{"formula": "NaTlIn2Cl4", "sg": "P2/m", "xc": "r2SCAN+rVV10", "convex hull distance ΔE_hull [meV per atom]": 93, "cohesive energy (E_coh) [eV atom⁻¹]": 3.02, "density [g/cm3]": 4.24, "formation energy with SOC [eV atom⁻¹]": -1.237}
{"formula": "SrMn2Cl6", "sg": "P-31m", "xc": "r2SCAN+U+rVV10", "convex hull distance ΔE_hull [meV per atom]": 18, "density [g/cm3]": 2.97}
{"formula": "C16H13BrO2S", "sg": "P-1", "xc": "r2SCAN+rVV10", "convex hull distance ΔE_hull [meV per atom]": 221, "cohesive energy (E_coh) [eV atom⁻¹]": 5.05, "density [g/cm3]": 1.74}
{"formula": "Cs2TeI4Cl2", "sg": "I4/mmm", "xc": "r2SCAN+rVV10", "convex hull distance ΔE_hull [meV per atom]": 21, "cohesive energy (E_coh) [eV atom⁻¹]": 2.54, "density [g/cm3]": 4.44, "formation energy with SOC [eV atom⁻¹]": -1.143}
{"formula": "Li3InBr6", "sg": "C2/c", "xc": "r2SCAN+rVV10", "convex hull distance ΔE_hull [meV per atom]": 3, "cohesive energy (E_coh) [eV atom⁻¹]": 3.08, "density [g/cm3]": 4.16}
{"formula": "(NH3OH)2TiF6·2H2O", "sg": "P2_1/c", "xc": "r2SCAN+U+rVV10", "convex hull distance ΔE_hull [meV per atom]": 126, "density [g/cm3]": 2.14}
{"formula": "Ag2Al2TeSe3", "sg": "C2", "xc": "r2SCAN+rVV10", "convex hull distance ΔE_hull [meV per atom]": 29, "cohesive energy (E_coh) [eV atom⁻¹]": 3.68, "density [g/cm3]": 5.13, "formation energy with SOC [eV atom⁻¹]": -0.619}
{"formula": "Pb5Zr3Ti2O15", "sg": "Cmm2", "xc": "DFT (r2SCAN)", "convex hull distance ΔE_hull [meV per atom]": 31, "cohesive energy (E_coh) [eV atom⁻¹]": 5.96, "density [g/cm3]": 7.83, "formation energy with SOC [eV atom⁻¹]": -2.569}
{"formula": "brannerite-type manganese metavanadate", "xc": "r2SCAN+U", "convex hull distance ΔE_hull [meV per atom]": 0.0, "density [g/cm3]": 4.13}
{"formula": "C8H6N6NiZn", "sg": "C2/c", "xc": "r2SCAN+rVV10", "convex hull distance ΔE_hull [meV per atom]": 272, "cohesive energy (E_coh) [eV atom⁻¹]": 4.96, "density [g/cm3]": 1.81}
{"formula": "CsPu2Cl6", "sg": "C2/m", "xc": "r2SCAN+rVV10", "convex hull distance ΔE_hull [meV per atom]": 60, "cohesive energy (E_coh) [eV atom⁻¹]": 4.19, "density [g/cm3]": 4.19, "formation energy with SOC [eV atom⁻¹]": -2.363}
{"formula": "Na8Bi2Te", "sg": "Immm", "xc": "r2SCAN+rVV10", "convex hull distance ΔE_hull [meV per atom]": 17, "cohesive energy (E_coh) [eV atom⁻¹]": 2.16, "density [g/cm3]": 3.86, "formation energy with SOC [eV atom⁻¹]": -0.633}
{"formula": "Ba2BN2H", "sg": "Pnma", "xc": "DFT (r2SCAN)", "convex hull distance ΔE_hull [meV per atom]": 0.0, "cohesive energy (E_coh) [eV atom⁻¹]": 4.77, "density [g/cm3]": 4.44}
{"formula": "Ca10Al6Si13N30", "sg": "P1", "xc": "DFT (r2SCAN)", "convex hull distance ΔE_hull [meV per atom]": 63, "cohesive energy (E_coh) [eV atom⁻¹]": 5.60, "density [g/cm3]": 3.25}
{"formula": "molybdenum(VI) oxide (MoO3)", "sg": "P6_3/m", "xc": "DFT (r2SCAN)", "convex hull distance ΔE_hull [meV per atom]": 45, "cohesive energy (E_coh) [eV atom⁻¹]": 5.56, "density [g/cm3]": 3.88, "observed": "MoO3 (Pnma): density 4.69 g/cm³ (298 K); MoO3 (rhombic, Pnma): cohesive energy 5.5367 eV per atom (0 K)"}
{"formula": "C12H36Cl2MoP4", "sg": "I-42m", "xc": "r2SCAN+rVV10", "convex hull distance ΔE_hull [meV per atom]": 42, "cohesive energy (E_coh) [eV atom⁻¹]": 3.89, "density [g/cm3]": 1.49}